Simulation summary

Crystal & Symmetry & System & Functional & Result \\
\hline
orthorhombic CaPdSn$_2$ & Cmcm & under 4 GPa & r²SCAN & longest distance from Ca to its first shell of neighbours 3.524 Å; change in volume -5.287 % \\
monoclinic CaGa$_4$O$_7$ & C2/c & +1.6% [100] uniaxial strain & r²SCAN & longest distance from Ca to its first shell of neighbours 2.387 Å; mean transverse strain -0.508 % \\